DFT results

trigonal BaLaPt₂As₂ (P3̄m1, no. 164) by DFT-r2SCAN → distance to the convex hull 0.0 meV per atom, cohesive energy 5.17 eV atom⁻¹, electronic DOS g(E_F) 0.22 per eV per atom, band value of the electronic specific heat coefficient 3.06 mJ/(mol K²), density 9.28 g/cc, E_form (SOC) -1.306 eV atom⁻¹
rhombohedral La₆CoIn₂Ga (R3̄, no. 148) by DFT-r2SCAN → distance to the convex hull 85 meV per atom, cohesive energy 3.97 eV atom⁻¹, electronic DOS g(E_F) 0.69 per eV per atom, band value of the electronic specific heat coefficient 16.3 mJ/(mol K²), density 6.76 g/cc
tetragonal Sr₂InAl (P4/mmm, no. 123) by DFT-r2SCAN → distance to the convex hull 102 meV per atom, cohesive energy 2.72 eV atom⁻¹, electronic DOS g(E_F) 0.52 per eV per atom, band value of the electronic specific heat coefficient 4.88 mJ/(mol K²), density 4.10 g/cc
tetragonal MgPd₉Ga₂ (P4/mmm, no. 123) by DFT-r2SCAN → distance to the convex hull 47 meV per atom, cohesive energy 4.14 eV atom⁻¹, electronic DOS g(E_F) 0.89 per eV per atom, band value of the electronic specific heat coefficient 25.2 mJ/(mol K²), density 10.47 g/cc
tetragonal Ba₃LaB₂₄ (P4/mmm, no. 123) by DFT-r2SCAN → distance to the convex hull 0.0 meV per atom, cohesive energy 6.20 eV atom⁻¹, electronic DOS g(E_F) 0.05 per eV per atom, band value of the electronic specific heat coefficient 3.4 mJ/(mol K²), density 4.43 g/cc
tetragonal TiTa₂Ir (P4₂/mmc, no. 131) by DFT-r2SCAN → distance to the convex hull 1 meV per atom, cohesive energy 7.51 eV atom⁻¹, electronic DOS g(E_F) 0.56 per eV per atom, band value of the electronic specific heat coefficient 5.32 mJ/(mol K²), density 15.09 g/cc, E_form (SOC) -0.597 eV atom⁻¹
hexagonal CaPt (P6₃/mmc, no. 194) by DFT-r2SCAN → distance to the convex hull 0.0 meV per atom, cohesive energy 4.85 eV atom⁻¹, electronic DOS g(E_F) 0.31 per eV per atom, band value of the electronic specific heat coefficient 1.46 mJ/(mol K²), density 8.11 g/cc, E_form (SOC) -0.914 eV atom⁻¹
rhombohedral CuNiF₂ (R3̄m, no. 166) by r2SCAN+U+rVV10 → distance to the convex hull 529 meV per atom, electronic DOS g(E_F) 0.09 per eV per atom, band value of the electronic specific heat coefficient 0.80 mJ/(mol K²), density 4.80 g/cc
tetragonal Ni₉Al₂As (P4/mmm, no. 123) by DFT-r2SCAN → distance to the convex hull 17 meV per atom, cohesive energy 4.67 eV atom⁻¹, electronic DOS g(E_F) 0.48 per eV per atom, band value of the electronic specific heat coefficient 13.7 mJ/(mol K²), density 8.26 g/cc
monoclinic Rb₂U₂HfTe₆ (C2/m, no. 12) by r2SCAN+rVV10 → distance to the convex hull 30 meV per atom, cohesive energy 4.36 eV atom⁻¹, electronic DOS g(E_F) 0.05 per eV per atom, band value of the electronic specific heat coefficient 1.2 mJ/(mol K²), density 6.13 g/cc, E_form (SOC) -1.122 eV atom⁻¹
rhombohedral CuZnTe₂ (R3m, no. 160) by r2SCAN+rVV10 → distance to the convex hull 44 meV per atom, cohesive energy 2.96 eV atom⁻¹, electronic DOS g(E_F) 0.45 per eV per atom, band value of the electronic specific heat coefficient 4.20 mJ/(mol K²), density 6.09 g/cc, E_form (SOC) -0.255 eV atom⁻¹
tetragonal Ca₂Pd₅Zn₂Bi (P4/mbm, no. 127) by DFT-r2SCAN → distance to the convex hull 48 meV per atom, cohesive energy 3.64 eV atom⁻¹, electronic DOS g(E_F) 0.21 per eV per atom, band value of the electronic specific heat coefficient 5.0 mJ/(mol K²), density 8.57 g/cc, E_form (SOC) -0.632 eV atom⁻¹
monoclinic Sr₃Ir₂Ge₄ (C2/m, no. 12) by DFT-r2SCAN → distance to the convex hull 76 meV per atom, cohesive energy 4.55 eV atom⁻¹, electronic DOS g(E_F) 0.42 per eV per atom, band value of the electronic specific heat coefficient 8.91 mJ/(mol K²), density 7.08 g/cc, E_form (SOC) -0.638 eV atom⁻¹
Ti3W (Fm-3m) by DFT-r2SCAN → distance to the convex hull 81 meV per atom, cohesive energy 5.45 eV atom⁻¹, electronic DOS g(E_F) 1.38 per eV per atom, band value of the electronic specific heat coefficient 12.96 mJ/(mol K²), density 8.23 g/cc, E_form (SOC) 0.061 eV atom⁻¹
rhombohedral V₂Mn₃Ge₂ (R3m, no. 160) by DFT-r2SCAN → distance to the convex hull 84 meV per atom, cohesive energy 4.01 eV atom⁻¹, electronic DOS g(E_F) 0.60 per eV per atom, band value of the electronic specific heat coefficient 9.80 mJ/(mol K²), density 6.60 g/cc
orthorhombic La₅FeZn₂ (Pbam, no. 55) by DFT-r2SCAN → distance to the convex hull 103 meV per atom, cohesive energy 3.49 eV atom⁻¹, electronic DOS g(E_F) 0.79 per eV per atom, band value of the electronic specific heat coefficient 14.88 mJ/(mol K²), density 6.40 g/cc
orthorhombic BaSrAuGeSi₂ (Fmmm, no. 69) by DFT-r2SCAN → distance to the convex hull 17 meV per atom, cohesive energy 4.09 eV atom⁻¹, electronic DOS g(E_F) 0.17 per eV per atom, band value of the electronic specific heat coefficient 2.46 mJ/(mol K²), density 5.99 g/cc, E_form (SOC) -0.693 eV atom⁻¹
Y10Ga3Bi3 (P-62m) by DFT-r2SCAN → distance to the convex hull 18 meV per atom, cohesive energy 4.28 eV atom⁻¹, electronic DOS g(E_F) 0.47 per eV per atom, band value of the electronic specific heat coefficient 17.6 mJ/(mol K²), density 6.43 g/cc, E_form (SOC) -0.732 eV atom⁻¹
orthorhombic Mg₅Pd₆Zn (Immm, no. 71) by DFT-r2SCAN → distance to the convex hull 5 meV per atom, cohesive energy 3.58 eV atom⁻¹, electronic DOS g(E_F) 0.39 per eV per atom, band value of the electronic specific heat coefficient 10.9 mJ/(mol K²), density 7.46 g/cc
hexagonal CrN (P6₃/mmc, no. 194) by DFT-r2SCAN → distance to the convex hull 223 meV per atom, cohesive energy 4.78 eV atom⁻¹, electronic DOS g(E_F) 0.12 per eV per atom, band value of the electronic specific heat coefficient 0.56 mJ/(mol K²), density 6.24 g/cc [experiment: CrN (B1, Fm-3m): density = 6.1 g/cm³ (X-ray density); CrN (rock-salt, Fm-3m): cohesive energy = 5.15 eV per atom]
trigonal Cs₃GaPu₂Br₉ (P3̄m1, no. 164) by r2SCAN+rVV10 → distance to the convex hull 107 meV per atom, cohesive energy 3.53 eV atom⁻¹, electronic DOS g(E_F) 0.39 per eV per atom, band value of the electronic specific heat coefficient 13.7 mJ/(mol K²), density 4.69 g/cc, E_form (SOC) -1.758 eV atom⁻¹
orthorhombic YSc₂Cu₄Ge₂Si₂ (Immm, no. 71) by DFT-r2SCAN → distance to the convex hull 1 meV per atom, cohesive energy 4.75 eV atom⁻¹, electronic DOS g(E_F) 0.19 per eV per atom, band value of the electronic specific heat coefficient 4.8 mJ/(mol K²), density 6.05 g/cc
Y6MnGa2 (P-62m) by DFT-r2SCAN → distance to the convex hull 61 meV per atom, cohesive energy 4.05 eV atom⁻¹, electronic DOS g(E_F) 0.70 per eV per atom, band value of the electronic specific heat coefficient 14.76 mJ/(mol K²), density 4.99 g/cc
V3NiP4 (Pm) by DFT-r2SCAN → distance to the convex hull 64 meV per atom, cohesive energy 4.78 eV atom⁻¹, electronic DOS g(E_F) 0.34 per eV per atom, band value of the electronic specific heat coefficient 6.48 mJ/(mol K²), density 5.26 g/cc